Computed values

ReO2 (rhenium dioxide) in Pbcn, no. 60 | r²SCAN | vibrational entropy (50 K): 1.5 J/(mol K) | vibrational entropy (100 K): 8.4 J/(mol K) | vibrational entropy (200 K): 27.3 J/(mol K) | vibrational entropy (298 K): 45.6 J/(mol K) | vibrational entropy (600 K): 88.2 J/(mol K) | vibrational entropy (1000 K): 124.2 J/(mol K); vs experimental value: standard entropy = 47.8 J/(mol K) (orthorhombic, 298 K)
CuAl4 in I4/mmm | GGA-PBEsol | lowest optical phonon at the zone centre (negative if imaginary): 84.98 cm⁻¹ | mean linear thermal expansion coefficient at 300 K: 17.99 10⁻⁶/K | mean Grüneisen parameter at 300 K: 2.034 | heat capacity at constant pressure at 300 K: 119.20 J/(mol K) | entropy at 298.15 K: 140.80 J/(mol K)
LaTiAs2 in Pbcm, no. 57 | PET-OMat, harmonic, at constant volume, on a structure that the potential relaxed and DFT didn't | harmonic heat capacity at 298 K by a learned potential: 94.8 J/(mol K)
Ca5Sb2 in C2/c, no. 15 | r²SCAN+rVV10 | energy above hull: 85 meV/atom | cohesive energy: 3.21 eV/atom | states at Fermi level: 0.43 per eV per atom | unenhanced Sommerfeld coefficient: 7.07 mJ/(mol K²) | density: 3.13 g/cm³ | formation energy with spin-orbit coupling: -0.828 eV/atom
Ca2Ag3ZnSn4 in P-4m2, no. 115 | r²SCAN | energy above hull: 43 meV/atom | cohesive energy: 3.03 eV/atom | states at Fermi level: 0.30 per eV per atom | unenhanced Sommerfeld coefficient: 7.0 mJ/(mol K²) | density: 6.55 g/cm³ | formation energy with spin-orbit coupling: -0.307 eV/atom
Ca3Ag2Sn2P4 in P-3m1, no. 164 | r²SCAN+rVV10 | energy above hull: 67 meV/atom | cohesive energy: 3.79 eV/atom | states at Fermi level: 0.11 per eV per atom | unenhanced Sommerfeld coefficient: 2.8 mJ/(mol K²) | density: 4.49 g/cm³ | formation energy with spin-orbit coupling: -0.690 eV/atom
La2Pt4GeAs3 in P-4m2 | r²SCAN | energy above hull: 64 meV/atom | cohesive energy: 5.33 eV/atom | states at Fermi level: 0.37 per eV per atom | unenhanced Sommerfeld coefficient: 8.7 mJ/(mol K²) | density: 11.44 g/cm³ | formation energy with spin-orbit coupling: -1.003 eV/atom
NaGdFe2Ti4O12 in P42mc, no. 105 | a learned potential, harmonic, at constant volume, without any electrons' part, on a structure that the potential relaxed and DFT didn't | harmonic heat capacity at 298 K by a learned potential: 384 J/(mol K)
SrIr2Si2 in P4/nmm, no. 129 | r²SCAN | energy above hull: 81 meV/atom | cohesive energy: 5.96 eV/atom | states at Fermi level: 0.40 per eV per atom | unenhanced Sommerfeld coefficient: 4.75 mJ/(mol K²) | density: 9.96 g/cm³ | formation energy with spin-orbit coupling: -0.870 eV/atom
SrZnGaAl2 in Imm2 | r²SCAN | energy above hull: 48 meV/atom | cohesive energy: 3.02 eV/atom | states at Fermi level: 0.24 per eV per atom | unenhanced Sommerfeld coefficient: 2.75 mJ/(mol K²) | density: 4.40 g/cm³
TaZnAl4 in Pmmm | r²SCAN | energy above hull: 120 meV/atom | cohesive energy: 4.09 eV/atom | states at Fermi level: 0.30 per eV per atom | unenhanced Sommerfeld coefficient: 4.20 mJ/(mol K²) | density: 6.19 g/cm³ | formation energy with spin-orbit coupling: -0.125 eV/atom
Yb2Mn12P7 in P-6, no. 174 | r²SCAN | energy above hull: 0.0 meV/atom | cohesive energy: 3.90 eV/atom | states at Fermi level: 0.54 per eV per atom | unenhanced Sommerfeld coefficient: 26.7 mJ/(mol K²) | density: 6.84 g/cm³ | formation energy with spin-orbit coupling: -0.742 eV/atom
Hf4Zn2Al5 in P2/m, no. 10 | r²SCAN | energy above hull: 112 meV/atom | cohesive energy: 4.58 eV/atom | states at Fermi level: 0.41 per eV per atom | unenhanced Sommerfeld coefficient: 10.8 mJ/(mol K²) | density: 8.33 g/cm³ | formation energy with spin-orbit coupling: -0.367 eV/atom
MgSbBr6 in R-3m, no. 166 | r²SCAN+rVV10 | energy above hull: 112 meV/atom | cohesive energy: 2.55 eV/atom | states at Fermi level: 0.42 per eV per atom | unenhanced Sommerfeld coefficient: 8.00 mJ/(mol K²) | density: 3.31 g/cm³ | formation energy with spin-orbit coupling: -0.856 eV/atom
PdGa2 in Fm-3m, no. 225 | PET-OMAD-S (machine-learned potential) | lowest optical phonon at the zone centre (negative if imaginary): 160.6 cm⁻¹ | mean linear thermal expansion coefficient at 300 K: 13.91 10⁻⁶/K | mean Grüneisen parameter at 300 K: 1.896 | heat capacity at constant pressure at 300 K: 73.53 J/(mol K) | entropy at 298.15 K: 114.36 J/(mol K)
HfNb6Mo2 in C2/m, no. 12 | r²SCAN | energy above hull: 13 meV/atom | cohesive energy: 6.30 eV/atom | states at Fermi level: 1.07 per eV per atom | unenhanced Sommerfeld coefficient: 22.68 mJ/(mol K²) | density: 9.61 g/cm³ | formation energy with spin-orbit coupling: -0.055 eV/atom